Simulation summary

Q: What does r2SCAN with spin–orbit coupling give for electrons in ScNbNi2Sn2 in R3m (remark: The undoped crystal's own electrons and holes change the coefficient by 10 μV/K or more up to 10¹⁹ per cm³ at 600 K and up to 10²⁰ at 900 K, and the second set's often at heavier doping and lower temperature too. Those values hang on the gap, and on giving electrons and holes the same relaxation time. HSE06 gives these bands a gap of 0.60 eV)?
A: The S (600 K, doping 1e+18 cm⁻³) is -285 uV/K, the S (600 K, doping 1e+19 cm⁻³) is -468 uV/K, the S (600 K, doping 1e+20 cm⁻³) is -306 uV/K and the S (600 K, doping 1e+21 cm⁻³) is -123 uV/K.

Task: estimate the r2SCAN with spin–orbit coupling result for CB electrons in hexagonal PdNiSi in No. 189 (remark: The undoped crystal's own electrons and holes change the coefficient by 10 μV/K or more up to 10²¹ per cm³ at 300 K, up to 10²¹ at 600 K and up to 10²¹ at 900 K, and the second set's often at heavier doping and lower temperature too. Those values, of which some even have their sign reversed, hang on the overlap, and on giving electrons and holes the same relaxation time).
Answer: S (600 K, doping 1e+18 cm⁻³) 18 uV/K, S (600 K, doping 1e+19 cm⁻³) 18 uV/K, S (600 K, doping 1e+20 cm⁻³) 18 uV/K and S (600 K, doping 1e+21 cm⁻³) 18 uV/K

Task: estimate the r2SCAN with spin–orbit coupling result for electrons in BaLaCuS3 in Pnma.
Answer: S (600 K, doping 1e+18 cm⁻³) -576 uV/K, S (600 K, doping 1e+19 cm⁻³) -379 uV/K, S (600 K, doping 1e+20 cm⁻³) -187 uV/K and S (600 K, doping 1e+21 cm⁻³) -42 uV/K

Task: estimate the r2SCAN with spin–orbit coupling result for electrons in NaSn(C2O4)F·H2O in P-1 (remark: The electrons are so heavy that they may hop rather than move in bands, which the calculation assumes).
Answer: S (600 K, doping 1e+18 cm⁻³) -757 uV/K, S (600 K, doping 1e+19 cm⁻³) -559 uV/K, S (600 K, doping 1e+20 cm⁻³) -360 uV/K and S (600 K, doping 1e+21 cm⁻³) -158 uV/K

Task: estimate the HSE06 with spin–orbit coupling result for CB electrons in trigonal Ge5As2Te8 in No. 164.
Answer: S (600 K, doping 1e+20 cm⁻³) -151 uV/K

Task: estimate the r2SCAN with spin–orbit coupling result for CB electrons in rhombohedral InZnAsTe in No. 160 (remark: The undoped crystal's own electrons and holes change the coefficient by 10 μV/K or more up to 10¹⁸ per cm³ at 900 K, and the second set's often at heavier doping and lower temperature too. Those values hang on the gap, and on giving electrons and holes the same relaxation time. r2SCAN usually makes a gap too narrow. HSE06 gives these bands a gap of 0.81 eV).
Answer: S (600 K, doping 1e+18 cm⁻³) -230 uV/K and S (600 K, doping 1e+19 cm⁻³) -92 uV/K

Q: What does HSE06 with spin–orbit coupling give for electrons in AgCuCdGeSe4 in I-4?
A: The S (600 K, doping 1e+18 cm⁻³) is -292 uV/K, the S (600 K, doping 1e+19 cm⁻³) is -126 uV/K and the S (600 K, doping 1e+20 cm⁻³) is -50 uV/K.

Task: estimate the HSE06 with spin–orbit coupling result for p-type transport in hexagonal ZnBaOTe in No. 186.
Answer: S (600 K, doping 1e+18 cm⁻³) 527 uV/K, S (600 K, doping 1e+19 cm⁻³) 331 uV/K, S (600 K, doping 1e+20 cm⁻³) 148 uV/K and S (600 K, doping 1e+21 cm⁻³) 43 uV/K